Within DFT-PBE, TiSiO4 in F-43m (remark: doubtful: it includes the strain energy of another functional's geometry) is found to have an energy of formation of -2.8 eV/atom. Within DFT-PBE, CaPtSn in Pnma is found to have an energy of formation of -0.9 eV/atom. CsCrSe2 in R-3m was studied in r2SCAN+rVV10, where its energy of formation equals -1.1 eV/atom. Within DFT (r2SCAN), HfZr₂C₃ in I4/mmm is found to have an energy of formation of -1.1 eV/atom.